Calculated properties

Calculations on monoclinic Na2CeCdSe4 [P2/m, no. 10] with r2SCAN+rVV10 yield a unit cell volume of 200.0 Å³, a number of formula units Z of 1 and a volume per atom of 25.00 Å³.
Calculations on rhombohedral Sc4Pd3 [R-3m, no. 166] with SevenNet-0 (machine-learned potential) yield a volume of the conventional unit cell (hexagonal axes, Z = 3) of 422.9 Å³.
Calculations on hexagonal Ti2AlC2 [P-6m2, no. 187] with r2SCAN yield a volume of the unit cell of 176.4 Å³, a number of atoms in the cell of 15 and a volume per atom of 11.76 Å³.
With HSE06, we obtain for orthorhombic Pd5Mn [Cmmm, no. 65] a unit cell volume (12 atoms) of 180.4 Å³ and a volume per atom of 15.03 Å³.
Calculations on rhombohedral Mg2Hg2Zn3Te7 [R3m, no. 160] with PET-OMat-S (machine-learned potential) yield a volume of the unit cell (hexagonal axes, 42 atoms) of 1388 Å³.
With r2SCAN+rVV10, we obtain for ScNbCo2Bi2 [I-42d] a volume of the conventional unit cell of 449.3 Å³ and a number of formula units Z of 4.
Calculations on rhombohedral CuSnBiTe [R3m, no. 160] with LDA yield a unit cell volume (hexagonal axes, 12 atoms) of 360.3 Å³ and a volume per atom of 30.02 Å³.
Calculations on monoclinic Mn16SiGe [C2/m, no. 12] with r2SCAN+rVV10 yield a cell volume of 382.3 Å³, a number of formula units Z of 2 and a volume per atom of 10.62 Å³.
With PBEsol, we obtain for rhombohedral lithium indium oxide (LiInO2) [R-3m, no. 166] a volume of the conventional unit cell (hexagonal axes, Z = 3) of 130.6 Å³.
With SevenNet-0 (machine-learned potential), we obtain for rhombohedral MgZnSnGeO6 [R3, no. 146] a volume of the conventional unit cell (hexagonal axes) of 331.6 Å³ and a number of formula units Z of 3.
With r2SCAN, we obtain for Ga4SnS7 [Pmn21] a unit-cell volume (Z = 2) of 571.0 Å³.
Calculations on 3C-silicon carbide with PBE0 yield a volume of the unit cell (Z = 4) of 82.24 Å³.
Calculations on Rb2ZrBr6 [Fm-3m] with r2SCAN yield a cell volume of 1249 Å³ and a number of atoms in the cell of 36.
With PBEsol, we obtain for orthorhombic nickel trialuminide (NiAl3) [Pmmm, no. 47] a cell volume V of 55.44 Å³ and a number of atoms in the cell of 4.
Calculations on rhombohedral SrNiMn2 [R3m, no. 160] with PET-OMat-S (machine-learned potential) (remark: not the ground state) yield a volume of the unit cell (hexagonal axes, 12 atoms) of 261.4 Å³ and a volume per atom of 21.78 Å³.
With r2SCAN, we obtain for monoclinic KLaMg4P4 [P2/c, no. 13] a unit cell volume (20 atoms) of 464.2 Å³.
Calculations on CsRb2Au3Sb2 [R-3m] with PET-OMat-S (machine-learned potential) yield a volume of the conventional unit cell (hexagonal axes) of 875.7 Å³ and a number of formula units Z of 3.
Calculations on NaCl-type vanadium monohydride with PBE yield a volume of the conventional unit cell of 61.74 Å³ and a number of atoms in the cell of 8.
Calculations on hexagonal BaP [P-6m2, no. 187] with PBEsol yield a unit cell volume of 128.7 Å³ and a number of atoms in the cell of 4.
Calculations on triclinic Mo2SiO7 [P1, no. 1] with r2SCAN+rVV10 yield a unit cell volume of 1001 Å³, a number of atoms in the cell of 80 and a volume per atom of 12.51 Å³.
With LDA, we obtain for hexagonal AuAg [P-6m2, no. 187] a volume of the conventional unit cell (Z = 1) of 32.86 Å³.
Calculations on BaSrAg2P2 [P-3m1] with r2SCAN yield a unit-cell volume (6 atoms) of 148.2 Å³.
With vdW-DF3-opt2, we obtain for A15 Nb3Pb [Pm-3n] a unit-cell volume of 151.7 Å³, a number of formula units Z of 2 and a volume per atom of 18.96 Å³.
With r2SCAN, we obtain for monoclinic LiTiOF3 [P2_1, no. 4] a volume of the unit cell of 128.9 Å³ and a number of formula units Z of 2.